{"formula": "BaBeGeO4", "sg": "#14", "case": "(001) face", "xc": "r²SCAN", "surface energy [J/m²]": 0.9}
{"formula": "BaMgPt2O6", "sg": "#12", "case": "(001) face", "xc": "r²SCAN", "surface energy [J/m²]": 0.8}
{"formula": "ordered Sn0.5Ge0.5Se0.125S0.875", "sg": "#4", "case": "(110) face", "xc": "r2SCAN+rVV10", "surface energy [J/m²]": 0.4}
{"formula": "LiRuIn2", "sg": "#225", "case": "(100) face, outermost layer half a plane of In, subsurface LiRu", "xc": "r²SCAN", "surface energy [J/m²]": 1.2}
{"formula": "MnFe2Ru", "sg": "#123", "case": "(100) face", "xc": "r²SCAN", "surface energy [J/m²]": 2.5}
{"formula": "CaSn(BO3)2", "sg": "#148", "case": "(10-17) face", "xc": "r2SCAN+rVV10", "surface energy [J/m²]": 1.2}
{"formula": "Pb2MoO5", "sg": "C2/m", "case": "(11-1) surface, ending in Pb over O", "xc": "r²SCAN", "surface energy [J/m²]": 0.3}
{"formula": "Rb4Au2O", "sg": "#12", "case": "(010) face, 6.5 Å thin film", "xc": "HISS+SOC", "remark": "doubtful: it includes the strain energy of another functional's geometry", "surface energy [J/m²]": 0.1}
{"formula": "ordered Mg0.25Hg0.25Zn0.5Te", "sg": "#156", "case": "(11-20) face, 6.6 Å thin film", "xc": "GGA-PBEsol", "surface energy [J/m²]": 0.3}
{"formula": "Rb2CdPb", "sg": "#63", "case": "(310) face", "xc": "r2SCAN+rVV10", "remark": "perhaps lowered by a distortion", "surface energy [J/m²]": 0.4}
{"formula": "trirutile magnesium tantalate", "case": "(101) face, outermost layer O, subsurface half a plane of Mg and O", "xc": "r²SCAN", "surface energy [J/m²]": 1.5}
{"formula": "LiVO2(OH)2", "sg": "#5", "case": "(111) face", "xc": "r2SCAN+rVV10", "remark": "may be polar", "surface energy [J/m²]": 0.5}
{"formula": "cobalt gallate", "sg": "#74", "case": "(110) face", "xc": "r²SCAN", "surface energy [J/m²]": 1.4}
{"formula": "ThPd5Cd2", "sg": "#55", "case": "(031) face", "xc": "RPBE", "remark": "perhaps lowered by a distortion", "surface energy [J/m²]": 0.7}
{"formula": "Cs2PbTe4", "sg": "#62", "case": "(301) face", "xc": "r2SCAN+rVV10", "surface energy [J/m²]": 0.3}
{"formula": "Pd5TlP", "sg": "#123", "case": "(001) face", "xc": "r²SCAN", "surface energy [J/m²]": 1.2}